Computed values

Compound	Space group	Case	Method	Remark	Result
BaSr3Ag4	Im-3m	-	DFT-r2SCAN	-	occupation n_5p per Ba atom 6.0; EF-referenced center of mass of the occupied Ba 5p partial DOS -14.24 eV; occupation n_4d per Ag atom 9.9; EF-referenced center of mass of the occupied Ag 4d partial DOS -4.93 eV
Sr2Ga2SiO7	P21	-	DFT-r2SCAN	-	Si–O nearest-neighbor distance 1.60 angstrom; Ga–O nearest-neighbor distance 1.78 angstrom; Sr–O nearest-neighbor distance 2.48 angstrom
SrZrN2	P4/nmm	neutral N vacancy (VN), N-rich	DFT-r2SCAN	-	formation energy 3.45 eV
aluminium orthovanadate	P-1	Al-on-vanadium antisite defect (Al_V), site 2i at 0.2 0.1 0.84	r²SCAN with HSE06 band edges	further charges may be stable	zero-phonon line energy E_ZPL for capture of a hole by the defect with charge -2 2.55 eV; structural relaxation energy after a defect of charge -2 captures a hole 0.87 eV; avg. phonon energy (h⁺ capture at q = -2) 54 meV; lower limit of the Huang-Rhys parameter for hole capture at q = -2 16.2; classical activation energy for non-radiative capture of a hole by the defect with charge -2 0.81 eV; emission peak energy for radiative hole capture in charge state -2 1.68 eV
F-43m InAs(110) with a C2/c Cu6Sn5(001) overlayer	-	-	r²SCAN+rVV10 with HSE06 band edges	this method failed a lab check: a barrier's change between two metals on one substrate	Ec − EF at the interface -0.20 eV; EF − Ev at the interface 0.49 eV
KLaSiSe2S2	P21	-	HSEsol	-	theoretical lowest direct bandgap 3.429 eV
ZnGa3Sb4	I-42m	-	r²SCAN+rVV10	-	incompressibility 55 GPa
melt-quenched amorphous Sn0.6Mg0.29Zn0.11O1.6	-	-	DFT-r2SCAN	a learned potential made the glass	dielectric constant κ (static) 13.499